First-principles data

Calculations on LuScO₃ (Pnma, #62) with HSE06 yield a magnetic moment per formula unit of 0.00 μB.
Calculations on corundum V₂O₃ (R3̄c, #167) with PBE (remark: other calculations of this phase find no net moment) yield a magnetic moment per formula unit of 2.20 μB.
With r2SCAN+rVV10, we obtain for KZnPuS₃ (Cmcm, #63) a magnetic moment per formula unit of 5.00 μB.
Calculations on Mn₂FeCoP₂ (Pmc2₁, #26) with r2SCAN yield a magnetic moment per formula unit of 0.00 μB.
Calculations on NbGe2 (I4/mmm) with r2SCAN yield a magnetic moment per formula unit of 0.00 μB.
With r2SCAN+U+rVV10, we obtain for AgMnF₅ (P1̄, #2) a magnetic moment per formula unit of 3.00 μB.
Calculations on Ca₂TiMnO₆ (P4/mmm, #123) with r2SCAN+rVV10 (remark: not the ground state) yield a magnetic moment per formula unit of 3.01 μB.
With r2SCAN+U+rVV10, we obtain for KCo₂MnCl₈ (R3̄, #148) a magnetic moment per formula unit of 2.00 μB.
Calculations on LaMgPd₂ (Fm3̄m, #225) with r2SCAN yield a magnetic moment per formula unit of 0.00 μB.
Calculations on CsMnTe₂ (C2/c, #15) with PBE yield a magnetic moment per formula unit of 0.00 μB.
Calculations on Mn₂TaGa (Fm3̄m, #225) with r2SCAN yield a magnetic moment per formula unit of 5.0 μB.
Calculations on KGaHf2O6 (Cmcm) with r2SCAN+rVV10 yield a magnetic moment per formula unit of 0.00 μB.